DFT results

With a learned potential, harmonic, at constant volume, on a structure that the potential relaxed and DFT didn't, we obtain for KNaI2O6 (space group Pc) (element: K) a harmonic vibrational heat capacity at T = 298 K using a machine-learning force field (MLFF) of 201 J/(mol K).

When PbF2 (Fm-3m) is measured, the linear thermal expansion coefficient is 29 10⁻⁶/K (cubic, single crystal), the Grüneisen parameter is 0.8 (fluorite, low-temperature limit), the heat capacity is 17.75 cal/(mol K) (β, 298 K) and the standard entropy is 114.4 J/(mol K) (β, 298.15 K). Calculations on PbF2 (space group Fm-3m) with PBEsol yield an orientation-averaged linear thermal expansion coefficient α<sub>L</sub>(300 K) of 25.44 10⁻⁶/K, a thermodynamic Grüneisen parameter γ<sub>th</sub> at 300 K of 2.573, a constant-pressure heat capacity (Cp) at 300 K of 75.00 J/(mol K) and a S_298.15 of 110.52 J/(mol K).

As measured, CaCN2 (R-3m) has a heat capacity of 83.24 J/(mol K) (298.15 K) and a standard entropy of 81.6 J/(mol K) (F5_1, 298 K). Calculations on CaCN<sub>2</sub> (space group R-3m, #166) with LDA yield a softest optical mode frequency at q = 0 (negative if unstable) of 263.0 cm⁻¹, a constant-pressure heat capacity (Cp) at 300 K of 67.92 J/(mol K) and a S_298.15 of 68.60 J/(mol K).

Experimentally, HfB2 (P6/mmm) has a standard entropy of 10.2 cal/(mol K) (298 K). Calculations on AlB2-type HfB<sub>2</sub> (space group P6/mmm, #191) with PBEsol yield a S_298.15 of 41.70 J/(mol K).

In the lab, BaF2 (Fm-3m) shows a Grüneisen parameter of 1.806 (fluorite, single crystal, 298 K), a heat capacity of 70.5 J/(mol K) and a standard entropy of 96.4 J/(mol K) (298 K). Calculations on cubic BaF2 (space group Fm-3m) with PET-OMAD-S (machine-learned potential) yield an orientation-averaged linear thermal expansion coefficient α<sub>L</sub>(300 K) of 20.57 10⁻⁶/K, a thermodynamic Grüneisen parameter γ<sub>th</sub> at 300 K of 1.898, a constant-pressure heat capacity (Cp) at 300 K of 72.54 J/(mol K) and a S_298.15 of 98.94 J/(mol K).

When Ag (Fm-3m) is measured, the linear thermal expansion coefficient is 18.9 10⁻⁶/K (fcc, 298 K), the Grüneisen parameter is 2.4 (300 K, nominal value), the heat capacity is 25.351 J/(mol K) (fcc, 298 K) and the standard entropy is 10.2 cal/(mol K) (298 K, heat capacity integration). Calculations on Ag (space group Fm-3m) with PBEsol yield an orientation-averaged linear thermal expansion coefficient α<sub>L</sub>(300 K) of 16.86 10⁻⁶/K, a thermodynamic Grüneisen parameter γ<sub>th</sub> at 300 K of 2.447, a constant-pressure heat capacity (Cp) at 300 K of 25.33 J/(mol K) and a S_298.15 of 41.33 J/(mol K).

With PBEsol, harmonic, at constant volume, we obtain for LaAl<sub>2</sub>Ge<sub>2</sub> (space group P-3m1, #164) (element: Ge) a constant-volume heat capacity at 298 K (PBEsol, harmonic approximation) of 116.0 J/(mol K).

With PBEsol, harmonic, we obtain for Ti<sub>2</sub>CN (space group R-3m, #166) an edge ratio ν<sub>high</sub>/ν<sub>low</sub> of the lowest-frequency vibrational band gap calculated with PBEsol (1 if no gap opens) of 1.14, a phonon zero-point energy (ZPE) with the PBEsol functional of 79.7 meV atom⁻¹ and a S<sub>vib</sub> (298 K, PBEsol) of 53.6 J/(mol K).

With PBEsol, we obtain for rock-salt ScSb (space group Fm-3m, #225) a constant-pressure heat capacity (Cp) at 300 K of 48.48 J/(mol K) and a S_298.15 of 70.24 J/(mol K).

With PET-OMAD-S (machine-learned potential), we obtain for Al<sub>4</sub>As<sub>3</sub>N (space group P-43m, #215) an orientation-averaged linear thermal expansion coefficient α<sub>L</sub>(300 K) of 3.569 10⁻⁶/K, a thermodynamic Grüneisen parameter γ<sub>th</sub> at 300 K of 0.516, a constant-pressure heat capacity (Cp) at 300 K of 169.12 J/(mol K) and a S_298.15 of 194.48 J/(mol K).

With PBEsol, quasi-harmonic to first order, at constant pressure, we obtain for rock-salt PaAs a molar heat capacity C<sub>p</sub> at 300 K using the PBEsol functional of 50.0 J/(mol K).

With PBEsol, harmonic, at constant volume, we obtain for LaB2N3 (space group Cm) a constant-volume heat capacity at 298 K (PBEsol, harmonic approximation) of 84.0 J/(mol K).